* Ta₂CoZn₂O₈ (C2/c): r²SCAN, quasi-harmonic to first order, at constant pressure, with the electrons' part, if any heat capacity at constant pressure at room temperature (r2SCAN) 250 J/(mol K)
* γ-Y2Si2O7 (P21/c): r²SCAN, quasi-harmonic to first order, at constant pressure, with the electrons' part, if any heat capacity at constant pressure at room temperature (r2SCAN) 188 J/(mol K)